First-principles data

Formula  Symmetry  Theory  Result
tetragonal Sr2Sc2Sb2S  I4/mmm  r²SCAN+rVV10  cell volume V 395.5 Å³; number of atoms in the cell 14
cubic NaCuS  F-43m  mBEEF  cell volume V (Z = 4) 211.4 Å³
rhombohedral Mn3CrO6  R-3  r²SCAN+U  cell volume V (hexagonal axes) 615.6 Å³; number of atoms in the cell 60
HfCr2  Fd-3m  PBEsol  cell volume V 343.9 Å³; number of atoms in the cell 24
monoclinic Ba2CaCuSb2F14  C2/c  r2SCAN  cell volume V (80 atoms) 1241 Å³; volume per atom 15.51 Å³
tetragonal Ga2GeSe  I-42d  PET-MAD-S 1.6 (machine-learned potential)  cell volume V 379.7 Å³; number of atoms in the cell 16
orthorhombic ZrPdGeSi  Pmn21  HSE12s  cell volume V (8 atoms) 131.3 Å³; volume per atom 16.42 Å³
chalcopyrite zinc tin antimonide  -  PBEsol  cell volume V (Z = 4) 496.3 Å³; volume per atom 31.02 Å³
tetragonal Na8Sn  I4/mmm  r2SCAN  cell volume V 595.3 Å³; number of formula units Z 2
trigonal HfSTe  P3m1  PBE+D3(BJ)  cell volume V 75.44 Å³; number of atoms in the cell 3
cubic Co3Al  Fm-3m  r2SCAN  cell volume V (16 atoms) 181.1 Å³
orthorhombic Co2WSi2  Fmmm  LDA  cell volume V (20 atoms) 237.3 Å³
trigonal GaTiN2  P3m1  r2SCAN  cell volume V 834.4 Å³; number of formula units Z 20; volume per atom 10.43 Å³
KZnAs  P63/mmc  r2SCAN  cell volume V 157.4 Å³; number of formula units Z 2
double perovskite barium magnesium tungstate  Fm-3m  HSE06  cell volume V 531.2 Å³; number of formula units Z 4
orthorhombic Zr12In3Bi  Pmmm  r2SCAN  cell volume V 362.6 Å³; number of atoms in the cell 16
tetragonal Mo4IrRhCu2  P4/mmm  PET-OMat-S (machine-learned potential)  cell volume V 114.7 Å³; number of atoms in the cell 8; volume per atom 14.34 Å³
Au4Al  P-421c  r2SCAN  cell volume V 174.7 Å³; number of formula units Z 2
Ni2Cu3In5  P3m1  PBEsol  cell volume V (Z = 1) 173.8 Å³
chalcopyrite BeSiAs2  -  r²SCAN0  cell volume V (Z = 4) 297.8 Å³; volume per atom 18.61 Å³
trigonal CdZn3S4  P3m1  WC  cell volume V 163.2 Å³; number of atoms in the cell 8
L12 YIn3  -  r2SCAN  cell volume V (4 atoms) 98.20 Å³; volume per atom 24.55 Å³
orthorhombic AcLuTe3  Cmcm  r2SCAN  cell volume V (Z = 4) 691.4 Å³
orthorhombic Y3Ni2Si3  Cmcm  r2SCAN  cell volume V 583.0 Å³; number of atoms in the cell 32; volume per atom 18.22 Å³